Formula & Space group & Method & Result \\
\hline
AuHg2GaS4 & I-42m, tetragonal & PET-MAD-S 1.6 (machine-learned potential) & volume of the conventional unit cell 377.3 Å³; number of atoms in the cell 16 \\
L12 Fe3Ni & - & GGA-PBEsol & volume of the conventional unit cell (4 atoms) 42.13 Å³; volume per atom 10.53 Å³ \\